Ag2O4SiZn in Pc by DFT-r2SCAN => unit cell volume (16 atoms) 208.1 Å³, volume per atom 13.01 Å³